First-principles data

HSE06 + SOC run on CdIn2GeAs4 in I-42m, electrons in the conduction band finished: maximum PF/τ at 300 K = 0.69 ×10¹⁰ W/(m K² s), maximum PF/τ at 600 K = 1.9 ×10¹⁰ W/(m K² s), maximum PF/τ at 900 K = 3.6 ×10¹⁰ W/(m K² s)
HSE06 + SOC run on MgGa2SnAs4 in I-42m, positive charge carriers (holes) finished: maximum PF/τ at 300 K = 8.0 ×10¹⁰ W/(m K² s), maximum PF/τ at 600 K = 29 ×10¹⁰ W/(m K² s), maximum PF/τ at 900 K = 57 ×10¹⁰ W/(m K² s)
HSE06 + SOC run on SrInTaO5 in C2/c, positive charge carriers (holes) finished: maximum PF/τ at 300 K = 13 ×10¹⁰ W/(m K² s), maximum PF/τ at 600 K = 22 ×10¹⁰ W/(m K² s), maximum PF/τ at 900 K = 26 ×10¹⁰ W/(m K² s)
r2SCAN + SOC run on YGa2BO6 in C2/c, positive charge carriers (holes) finished: maximum PF/τ at 300 K = 11 ×10¹⁰ W/(m K² s), maximum PF/τ at 600 K = 19 ×10¹⁰ W/(m K² s), maximum PF/τ at 900 K = 21 ×10¹⁰ W/(m K² s)
r2SCAN + SOC run on Na2SrP4O12 in P4/nbm, electrons in the conduction band finished: maximum PF/τ at 300 K = 3.0 ×10¹⁰ W/(m K² s), maximum PF/τ at 600 K = 8.3 ×10¹⁰ W/(m K² s), maximum PF/τ at 900 K = 16 ×10¹⁰ W/(m K² s)
r2SCAN + SOC run on GaH2P3O10·2H2O in P2/c, electrons in the conduction band finished: maximum PF/τ at 300 K = 2.9 ×10¹⁰ W/(m K² s), maximum PF/τ at 600 K = 8.3 ×10¹⁰ W/(m K² s), maximum PF/τ at 900 K = 15 ×10¹⁰ W/(m K² s)
HSE06 + SOC run on LiScGeO4 in Pnma, electrons in the conduction band finished: maximum PF/τ at 300 K = 3.0 ×10¹⁰ W/(m K² s), maximum PF/τ at 600 K = 8.1 ×10¹⁰ W/(m K² s), maximum PF/τ at 900 K = 14 ×10¹⁰ W/(m K² s)
HSE06 + SOC run on SrZnAsF in P4/nmm, electrons in the conduction band finished: maximum PF/τ at 900 K with a Seebeck coefficient of at least 100 μV/K in magnitude = 18 ×10¹⁰ W/(m K² s)
r2SCAN + SOC run on Hf3SnO8 in P2, electrons in the conduction band finished: maximum PF/τ at 600 K with a Seebeck coefficient of at least 100 μV/K in magnitude = 14 ×10¹⁰ W/(m K² s)
r2SCAN + SOC run on C6H16N2O10Te2V2 in P-1, electrons in the conduction band finished: maximum PF/τ at 300 K = 8.9 ×10¹⁰ W/(m K² s), maximum PF/τ at 600 K = 13 ×10¹⁰ W/(m K² s), maximum PF/τ at 900 K = 14 ×10¹⁰ W/(m K² s)
r2SCAN + SOC run on CsCeCuS3 in Cmcm, positive charge carriers (holes) (remark: The undoped crystal's own electrons and holes change the coefficient by 10 μV/K or more up to 10¹⁸ per cm³ at 600 K and up to 10¹⁹ at 900 K, and the second set's often at heavier doping and lower temperature too. Those values hang on the gap, and on giving electrons and holes the same relaxation time. r2SCAN usually makes a gap too narrow) finished: maximum PF/τ at 300 K = 7.1 ×10¹⁰ W/(m K² s), maximum PF/τ at 600 K = 17 ×10¹⁰ W/(m K² s), maximum PF/τ at 900 K = 22 ×10¹⁰ W/(m K² s)
HSE06 + SOC run on Rb2Sr(SeO4)2 in R-3m, electrons finished: maximum PF/τ at 300 K = 2.9 ×10¹⁰ W/(m K² s), maximum PF/τ at 600 K = 7.8 ×10¹⁰ W/(m K² s), maximum PF/τ at 900 K = 14 ×10¹⁰ W/(m K² s)
HSE06 + SOC run on YInO3 in R-3c, electrons in the conduction band finished: maximum PF/τ at 300 K = 2.7 ×10¹⁰ W/(m K² s), maximum PF/τ at 600 K = 7.6 ×10¹⁰ W/(m K² s), maximum PF/τ at 900 K = 14 ×10¹⁰ W/(m K² s)
r2SCAN + SOC run on Zn3Sb2 in C2/m, holes (remark: The undoped crystal's own electrons and holes change the coefficient by 10 μV/K or more up to 10²⁰ per cm³ at 300 K, up to 10²⁰ at 600 K and up to 10²⁰ at 900 K, and the second set's often at heavier doping and lower temperature too. Those values, of which some even have their sign reversed, hang on the overlap, and on giving electrons and holes the same relaxation time. r2SCAN can close a real gap. HSE06 gives these bands no gap) finished: maximum PF/τ at 300 K = 2.7 ×10¹⁰ W/(m K² s), maximum PF/τ at 600 K = 10 ×10¹⁰ W/(m K² s), maximum PF/τ at 900 K = 22 ×10¹⁰ W/(m K² s)
r2SCAN + SOC run on LiGaMo2O8 in P-1, electrons (remark: The electrons are so heavy that they may hop rather than move in bands, which the calculation assumes) finished: maximum PF/τ at 300 K = 7.8 ×10¹⁰ W/(m K² s), maximum PF/τ at 600 K = 9.2 ×10¹⁰ W/(m K² s), maximum PF/τ at 900 K = 9.8 ×10¹⁰ W/(m K² s)
r2SCAN + SOC run on Bi4V2O11 in P-1, positive charge carriers (holes) finished: maximum PF/τ at 300 K = 10 ×10¹⁰ W/(m K² s), maximum PF/τ at 600 K = 14 ×10¹⁰ W/(m K² s), maximum PF/τ at 900 K = 15 ×10¹⁰ W/(m K² s)
r2SCAN + SOC run on CuInTiS4 in Imma, positive charge carriers (holes) (remark: The undoped crystal's own electrons and holes change the coefficient by 10 μV/K or more up to 10¹⁹ per cm³ at 300 K, up to 10²⁰ at 600 K and up to 10²¹ at 900 K, and the second set's often at heavier doping and lower temperature too. Those values hang on the gap, and on giving electrons and holes the same relaxation time. r2SCAN can close a real gap. HSE06 gives these bands a gap of 0.58 eV) finished: maximum PF/τ at 300 K = 16 ×10¹⁰ W/(m K² s), maximum PF/τ at 600 K = 36 ×10¹⁰ W/(m K² s), maximum PF/τ at 900 K = 45 ×10¹⁰ W/(m K² s)
HSE06 + SOC run on Ag2SnSe2S in Cmc2_1, positive charge carriers (holes) finished: maximum PF/τ at 300 K = 9.7 ×10¹⁰ W/(m K² s), maximum PF/τ at 600 K = 25 ×10¹⁰ W/(m K² s), maximum PF/τ at 900 K = 39 ×10¹⁰ W/(m K² s)
r2SCAN + SOC run on In2SeS in R3m, electrons (remark: The undoped crystal's own electrons and holes change the coefficient by 10 μV/K or more up to 10¹⁸ per cm³ at 300 K, up to 10¹⁹ at 600 K and up to 10²⁰ at 900 K, and the second set's often at heavier doping and lower temperature too. Those values hang on the gap, and on giving electrons and holes the same relaxation time. r2SCAN usually makes a gap too narrow. HSE06 gives these bands a gap of 0.49 eV) finished: maximum PF/τ at 300 K = 20 ×10¹⁰ W/(m K² s), maximum PF/τ at 600 K = 64 ×10¹⁰ W/(m K² s), maximum PF/τ at 900 K = 110 ×10¹⁰ W/(m K² s)
HSE06 + SOC run on C15b MgCu4Sn, positive charge carriers (holes) finished: maximum PF/τ at 300 K = 2.8 ×10¹⁰ W/(m K² s), maximum PF/τ at 600 K = 11 ×10¹⁰ W/(m K² s), maximum PF/τ at 900 K = 25 ×10¹⁰ W/(m K² s)
HSE06 + SOC run on CoSc7Cl12 in R-3, electrons in the conduction band (remark: The electrons are so heavy that they may hop rather than move in bands, which the calculation assumes) finished: maximum PF/τ at 300 K = 3.9 ×10¹⁰ W/(m K² s), maximum PF/τ at 600 K = 3.5 ×10¹⁰ W/(m K² s), maximum PF/τ at 900 K = 2.5 ×10¹⁰ W/(m K² s)
r2SCAN + SOC run on SrIn2P2 in R-3m, positive charge carriers (holes) (remark: The undoped crystal's own electrons and holes change the coefficient by 10 μV/K or more up to 10¹⁸ per cm³ at 900 K, and the second set's often at heavier doping and lower temperature too. Those values hang on the gap, and on giving electrons and holes the same relaxation time. r2SCAN usually makes a gap too narrow. HSE06 gives these bands a gap of 0.95 eV) finished: maximum PF/τ at 300 K = 3.1 ×10¹⁰ W/(m K² s), maximum PF/τ at 600 K = 8.2 ×10¹⁰ W/(m K² s), maximum PF/τ at 900 K = 14 ×10¹⁰ W/(m K² s)
r2SCAN + SOC run on LuAuGe in P63mc, electrons (remark: The undoped crystal's own electrons and holes change the coefficient by 10 μV/K or more up to 10²¹ per cm³ at 300 K, up to 10²¹ at 600 K and up to 10²¹ at 900 K, and the second set's often at heavier doping and lower temperature too. Those values hang on the overlap, and on giving electrons and holes the same relaxation time. r2SCAN can close a real gap) finished: maximum PF/τ at 300 K = 26 ×10¹⁰ W/(m K² s), maximum PF/τ at 600 K = 53 ×10¹⁰ W/(m K² s), maximum PF/τ at 900 K = 59 ×10¹⁰ W/(m K² s)
r2SCAN + SOC run on Cd2SnSiAs4 in I-4, electrons (remark: The undoped crystal's own electrons and holes change the coefficient by 10 μV/K or more up to 10¹⁸ per cm³ at 900 K, and the second set's often at heavier doping and lower temperature too. Those values hang on the gap, and on giving electrons and holes the same relaxation time. r2SCAN usually makes a gap too narrow. HSE06 gives these bands a gap of 0.89 eV) finished: maximum PF/τ at 300 K = 0.82 ×10¹⁰ W/(m K² s), maximum PF/τ at 600 K = 2.3 ×10¹⁰ W/(m K² s), maximum PF/τ at 900 K = 7.1 ×10¹⁰ W/(m K² s)
r2SCAN + SOC run on tetragonal LaBiOS2, positive charge carriers (holes) (remark: The undoped crystal's own electrons and holes change the coefficient by 10 μV/K or more up to 10¹⁸ per cm³ at 600 K and up to 10¹⁹ at 900 K, and the second set's often at heavier doping and lower temperature too. Those values, of which some even have their sign reversed, hang on the gap, and on giving electrons and holes the same relaxation time. r2SCAN usually makes a gap too narrow. HSE06 gives these bands a gap of 0.68 eV) finished: maximum PF/τ at 300 K = 12 ×10¹⁰ W/(m K² s), maximum PF/τ at 600 K = 22 ×10¹⁰ W/(m K² s), maximum PF/τ at 900 K = 34 ×10¹⁰ W/(m K² s)
HSE06 + SOC run on HgBr2 in P-3m1, positive charge carriers (holes) finished: maximum PF/τ at 300 K = 34 ×10¹⁰ W/(m K² s), maximum PF/τ at 600 K = 67 ×10¹⁰ W/(m K² s), maximum PF/τ at 900 K = 84 ×10¹⁰ W/(m K² s)
r2SCAN + SOC run on Ag6GeO4(SO4) in I4_1/amd, electrons in the conduction band (remark: The undoped crystal's own electrons and holes change the coefficient by 10 μV/K or more up to 10¹⁹ per cm³ at 300 K, up to 10²⁰ at 600 K and up to 10²⁰ at 900 K, and the second set's often at heavier doping and lower temperature too. Those values hang on the gap, and on giving electrons and holes the same relaxation time. r2SCAN can close a real gap. HSE06 gives these bands a gap of 0.78 eV) finished: maximum PF/τ at 300 K with a Seebeck coefficient of at least 100 μV/K in magnitude = 2.8 ×10¹⁰ W/(m K² s), maximum PF/τ at 600 K with a Seebeck coefficient of at least 100 μV/K in magnitude = 7.7 ×10¹⁰ W/(m K² s), maximum PF/τ at 900 K with a Seebeck coefficient of at least 100 μV/K in magnitude = 15 ×10¹⁰ W/(m K² s)
r2SCAN + SOC run on MoO2Br2 in Cc, positive charge carriers (holes) (remark: The undoped crystal's own electrons and holes change the coefficient by 10 μV/K or more up to 10¹⁸ per cm³ at 900 K, and the second set's often at heavier doping and lower temperature too. Those values hang on the gap, and on giving electrons and holes the same relaxation time. r2SCAN usually makes a gap too narrow. HSE06 gives these bands a gap of 1.98 eV) finished: maximum PF/τ at 300 K = 12 ×10¹⁰ W/(m K² s), maximum PF/τ at 600 K = 28 ×10¹⁰ W/(m K² s), maximum PF/τ at 900 K = 36 ×10¹⁰ W/(m K² s)
r2SCAN + SOC run on BaLu2O4 in Pnma, electrons in the conduction band finished: maximum PF/τ at 300 K = 4.0 ×10¹⁰ W/(m K² s), maximum PF/τ at 600 K = 11 ×10¹⁰ W/(m K² s), maximum PF/τ at 900 K = 20 ×10¹⁰ W/(m K² s)
HSE06 + SOC run on NaMgSb in P4/nmm, positive charge carriers (holes) finished: maximum PF/τ at 300 K = 12 ×10¹⁰ W/(m K² s), maximum PF/τ at 600 K = 37 ×10¹⁰ W/(m K² s), maximum PF/τ at 900 K = 61 ×10¹⁰ W/(m K² s)
HSE06 + SOC run on ZnWN2 in P63mc, holes finished: maximum PF/τ at 300 K = 2.8 ×10¹⁰ W/(m K² s), maximum PF/τ at 600 K = 8.4 ×10¹⁰ W/(m K² s), maximum PF/τ at 900 K = 16 ×10¹⁰ W/(m K² s)
HSE06 + SOC run on arsenopyrite-type RuSbS, electrons in the conduction band finished: maximum PF/τ at 300 K = 17 ×10¹⁰ W/(m K² s), maximum PF/τ at 600 K = 40 ×10¹⁰ W/(m K² s), maximum PF/τ at 900 K = 53 ×10¹⁰ W/(m K² s)